Within r2SCAN meta-GGA, δ′-LiAl3 (Pm-3m) is found to have a net magnetic moment μ of 0.00 Bohr magnetons per atom.
Within r2SCAN meta-GGA, Ta5AlC6 (C2/m) is found to have a net magnetic moment μ of 0.00 Bohr magnetons per atom.
Within r2SCAN meta-GGA, NiRuPt2 (Pmmm) is found to have a net magnetic moment μ of 0.00 Bohr magnetons per atom.
RbAgYCl6 (C2) was studied in r²SCAN+rVV10, where its net magnetic moment μ equals 0.00 Bohr magnetons per atom.
Within DFT-LDA, Ag2CoI4 (P-42m) (spins up-up-down) is found to have a net magnetic moment μ of 0.14 Bohr magnetons per atom.
Within DFT-LDA, NiSc4N3 (P4mm) is found to have a net magnetic moment μ of 0.00 Bohr magnetons per atom.
Within r2SCAN meta-GGA, Cu3Mn3Se8 (R-3m) is found to have a net magnetic moment μ of 0.64 Bohr magnetons per atom.
Within r2SCAN meta-GGA, Sr2Pb2YCu3O8 (Pmna) is found to have a net magnetic moment μ of 0.00 Bohr magnetons per atom.
NpHBr6 (C2/m) was studied in r²SCAN+rVV10, where its net magnetic moment μ equals 0.00 Bohr magnetons per atom.
Within r2SCAN meta-GGA, Ce2OsRhAs2O2 (P-4m2) is found to have a net magnetic moment μ of 0.00 Bohr magnetons per atom.
Ag2GeF7 (C2/c) was studied in r2SCAN meta-GGA, where its net magnetic moment μ equals 0.00 Bohr magnetons per atom.
Within r2SCAN meta-GGA, Y3Co2Pd (P4/mmm) is found to have a net magnetic moment μ of 0.19 Bohr magnetons per atom.